Task: estimate the DFT (r2SCAN) result for orthorhombic HfNb2Mo(112) surface (Immm, orthorhombic).
Answer: γ_surf 2.23 J m⁻²

Task: estimate the DFT (r2SCAN) result for orthorhombic LaY2Pd (Cmcm, orthorhombic).
Answer: J_s 0.12 T and electron spin polarisation at ε_F 31 %

Q: What does DFT (PBEsol) give for monoclinic Cu2SiS3 (+5.4% shear strain between [010] and [100])?
A: The lowest ω_opt(Γ) (< 0 if imaginary) is 68.29 cm^-1.

Q: What does r²SCAN+rVV10 with HSE06 band edges give for rhombohedral AlF3(0001) covered by hexagonal WS2(0001)?
A: The VBM of WS2 relative to AlF3 is 8.96 eV and the CBM of WS2 relative to AlF3 is -0.28 eV.

Q: What does r²SCAN+rVV10 give for triclinic C24H28B2N16O2Sr (P-1, triclinic)?
A: The B/G is 2.39, the longitudinal speed of sound is 3.67 km s⁻¹, the shear sound velocity is 1.90 km s⁻¹, the average sound velocity is 2.13 km s⁻¹, the θ_D is 290 K and the minimum lattice thermal conductivity κ_min is 0.87 W/mK.

Task: estimate the DFT-LDA result for 1T-PdS2 (P-3m1) (on the lattice of PdSe2).
Answer: lowest ω_opt(Γ) (< 0 if imaginary) 218.8 cm^-1

Task: estimate the DFT-LDA result for Sc2NbGaC (P4/mmm).
Answer: ΔH_f -0.56 eV atom⁻¹

Q: What does DFT (r2SCAN) give for tetragonal LaPt2Zn4 (P4_2/mnm, tetragonal)?
A: The electric field gradient V_zz at La is -8.60 ×10²¹ V/m², the abs(C_Q) for La is 42.8 MHz, the frequency of the uppermost La NQR line is 9.17 MHz, the electric field gradient V_zz at Zn is 6.45 ×10²¹ V/m² and the asymmetry parameter η of the Zn EFG tensor is 0.29.

Q: What does hybrid DFT (HSE06) give for rhombohedral BiSc(BO3)2 (R-3, rhombohedral)?
A: The calculated smallest direct gap is 5.31 eV, the calculated E_gap with SO coupling is 4.26 eV and the calculated lowest direct bandgap including spin-orbit interaction is 4.40 eV.

Q: What does r²SCAN+rVV10 give for orthorhombic RhBi3 (Cmcm, orthorhombic)?
A: The Fermi-level DOS including spin-orbit effects is 0.49 per eV per atom.

Q: What does r²SCAN + spin-orbit coupling give for monoclinic BaAgAuGeSe4 (C2, monoclinic) (remark: The undoped crystal's own electrons and holes change the coefficient by 10 μV/K or more up to 10¹⁸ per cm³ at 600 K and up to 10¹⁹ at 900 K, and the second set's often at heavier doping and lower temperature too. Those values hang on the gap, and on giving electrons and holes the same relaxation time. r2SCAN usually makes a gap too narrow. HSE06 gives these bands a gap of 0.81 eV)?
A: The ratio of electrical conductivity to relaxation time along the highest-conductivity axis at room temperature without doping is 0.00075 ×10¹⁸ per Ω m s, the ratio of electrical conductivity to relaxation time along the highest-conductivity axis at 600 K without doping is 0.088 ×10¹⁸ per Ω m s, the ratio of electrical conductivity to relaxation time along the highest-conductivity axis at 900 K without doping is 0.56 ×10¹⁸ per Ω m s, the undoped conductivity-to-relaxation-time ratio in the second most conductive principal direction at room temperature is 0.00064 ×10¹⁸ per Ω m s, the undoped conductivity-to-relaxation-time ratio in the second most conductive principal direction at 600 K is 0.071 ×10¹⁸ per Ω m s and the undoped conductivity-to-relaxation-time ratio in the second most conductive principal direction at 900 K is 0.42 ×10¹⁸ per Ω m s.

Q: What does r²SCAN + spin-orbit coupling give for electrons in scheelite LuNbO4 (I41/a)?
A: The S at carrier concentration 1e+18 cm⁻³ and T = 300 K is -747 μV K⁻¹, the S at carrier concentration 1e+19 cm⁻³ and T = 300 K is -549 μV K⁻¹, the S at carrier concentration 1e+20 cm⁻³ and T = 300 K is -354 μV K⁻¹ and the S at carrier concentration 1e+21 cm⁻³ and T = 300 K is -169 μV K⁻¹.

Q: What does r²SCAN+rVV10 give for melt-quenched amorphous BiNbTiOx (Bi:Nb:Ti = 68:20:12) (remark: a learned potential made the glass)?
A: The material density is 7.34 g/cc.

Q: What does Boltzmann equation in r²SCAN give for Ba6LaY(BO3)6 (R-3) (temperature: 300)?
A: The average κ_L (r2SCAN, 300 K) is 1.32 W/mK, the lowest directional κ_L at room temperature (r2SCAN, phonon BTE) is 1.27 W/mK, the lattice thermal conductivity anisotropy ratio κ_max/κ_min at room temperature (BTE, r2SCAN) is 1.13, the mean phonon Γ/ω at room temperature (r2SCAN BTE) is 3.84 % and the Wigner coherence term as a fraction of the total lattice thermal conductivity at room temperature (r2SCAN, Boltzmann transport) is 25.55 %.

Q: What does SevenNet-0 (machine-learned potential) give for hexagonal Ca3ZnAl3Sn2 (P-62m, hexagonal)?
A: The lowest ω_opt(Γ) (< 0 if imaginary) is 55.36 cm^-1.

Q: What does r²SCAN+rVV10 give for monoclinic C18H14ClF3O2 (P2_1, monoclinic)?
A: The electric field gradient V_zz at Cl is 35.2 ×10²¹ V/m², the asymmetry parameter η of the Cl EFG tensor is 0.12, the abs(C_Q) for Cl is 69.5 MHz and the frequency of the uppermost Cl NQR line is 34.8 MHz.